Formula & Space group & Functional & Unit cell volume [Å³] & Number of formula units Z \\
\hline
NiAuTe & Cm & r²SCAN+rVV10 & 2673 & 48 \\